Q: What does r²SCAN give for cubic TiAl3?
A: The volume of the conventional unit cell is 61.80 Å³, the number of atoms in the cell is 4 and the volume per atom is 15.45 Å³.